Simulation summary

Task: estimate the r2SCAN+rVV10 result for amorphous Zr₀.₅₁Al₀.₃Y₀.₁₉O₁.₇₅ (remark: a learned potential made the glass).
Answer: vibrational entropy S_vib at room temperature 2.10 k_B per atom and vibrational zero-point energy 73.0 meV/atom

Task: estimate the r2SCAN+rVV10 result for amorphous SiCNH (atomic ratio Si:C:N:H = 64:10:18:8, 2.535 g/cc) (remark: a learned potential made the glass).
Answer: vibrational entropy S_vib at room temperature 1.68 k_B per atom and vibrational zero-point energy 95.6 meV/atom

Q: What does r2SCAN+rVV10 give for amorphous Ti₀.₅₃Ga₀.₃Si₀.₁₇O₁.₈₅ (remark: a learned potential made the glass)?
A: The vibrational entropy S_vib at room temperature is 2.07 k_B per atom and the vibrational zero-point energy is 79.5 meV/atom.

Task: estimate the r2SCAN+rVV10 result for amorphous Sn₀.₅₁Ga₀.₃Hf₀.₁₉O₁.₈₅ (remark: a learned potential made the glass).
Answer: vibrational entropy S_vib at room temperature 2.33 k_B per atom and vibrational zero-point energy 69.4 meV/atom

Task: estimate the r²SCAN result for amorphous Ni-P (20 at.% P, balance Ni) (remark: a learned potential made the glass).
Answer: vibrational entropy S_vib at room temperature 3.44 k_B per atom and vibrational zero-point energy 40.4 meV/atom

Q: What does r²SCAN give for amorphous Mo₀.₆₇Si₀.₃₃ (remark: a learned potential made the glass; some cells are partly ordered)?
A: The vibrational entropy S_vib at room temperature is 3.37 k_B per atom and the vibrational zero-point energy is 41.4 meV/atom.

Task: estimate the r2SCAN+rVV10 result for amorphous Te₀.₈₂Se₀.₁Sb₀.₀₈ (remark: a learned potential made the glass).
Answer: vibrational entropy S_vib at room temperature 6.18 k_B per atom and vibrational zero-point energy 16.5 meV/atom

Q: What does r²SCAN give for amorphous Fe₀.₈₂B₀.₁₂Co₀.₀₆ (remark: a learned potential made the glass)?
A: The vibrational entropy S_vib at room temperature is 3.20 k_B per atom and the vibrational zero-point energy is 44.1 meV/atom.

Task: estimate the r2SCAN+rVV10 result for amorphous ZnInGaOx (Zn:In:Ga = 65:25:10) (remark: a learned potential made the glass).
Answer: vibrational entropy S_vib at room temperature 2.75 k_B per atom and vibrational zero-point energy 59.2 meV/atom

Task: estimate the r²SCAN result for amorphous Fe₀.₆₄Ni₀.₁₈B₀.₁P₀.₀₈ (remark: a learned potential made the glass).
Answer: vibrational entropy S_vib at room temperature 3.26 k_B per atom and vibrational zero-point energy 43.5 meV/atom

Task: estimate the r2SCAN+rVV10 result for amorphous Se₀.₆₇As₀.₁₇Ge₀.₁₆ (remark: a learned potential made the glass).
Answer: vibrational entropy S_vib at room temperature 4.93 k_B per atom and vibrational zero-point energy 27.4 meV/atom

Q: What does r2SCAN+rVV10 give for amorphous Te₀.₅₂Ge₀.₃In₀.₁₈ (remark: a learned potential made the glass)?
A: The vibrational entropy S_vib at room temperature is 5.64 k_B per atom and the vibrational zero-point energy is 19.8 meV/atom.

Q: What does r2SCAN+rVV10 give for amorphous Ge₀.₄₈Se₀.₃₂Te₀.₂ (remark: a learned potential made the glass)?
A: The vibrational entropy S_vib at room temperature is 5.08 k_B per atom and the vibrational zero-point energy is 24.3 meV/atom.

Task: estimate the r2SCAN+rVV10 result for amorphous Hf₀.₆Ba₀.₃₅Sc₀.₀₅O₁.₆₃ (remark: a learned potential made the glass).
Answer: vibrational entropy S_vib at room temperature 2.92 k_B per atom and vibrational zero-point energy 58.9 meV/atom

Task: estimate the r2SCAN+rVV10 result for amorphous Ta₀.₄₇Lu₀.₂₇Hf₀.₂₆O₂.₁ (remark: a learned potential made the glass).
Answer: vibrational entropy S_vib at room temperature 2.54 k_B per atom and vibrational zero-point energy 67.8 meV/atom

Q: What does r2SCAN+rVV10 give for amorphous As₀.₄₉S₀.₂₂Sb₀.₁₆Se₀.₁₃ (remark: a learned potential made the glass)?
A: The vibrational entropy S_vib at room temperature is 4.65 k_B per atom and the vibrational zero-point energy is 29.3 meV/atom.